CSi, v(Si)-mediated As(Si) diffusion, 3C, charge state 0, unpaired electrons: 1 by RPA+ on HSE06's orbitals (remark: In earlier runs, with structures that HSE06 relaxed itself, its barrier was 4.90 eV, so r2SCAN's may not suit this or the later methods; The program warned of lost_moment; this method missed its lab check) -> migration barrier in all three dimensions 4.91 eV
KBiHgS3 (P21/m) by r²SCAN+rVV10 -> me* along b 0.21 m₀, mn* at 9° to the bc-plane normal 1.3 m₀, me* at 9° from c 4.3 m₀
CuFe₃Zr₈ (C222) by DFT-r2SCAN -> DOS at the Fermi level 1.13 per eV per atom
Sr3CaMn2FeO10 (I4mm) by r²SCAN+U -> modulus of elasticity in shear 93.6 GPa, tensile modulus 233 GPa, Poisson's coefficient ν 0.25, calculated density 5.24 g/cm³, bulk modulus of elasticity 153 GPa, universal anisotropic index 0.05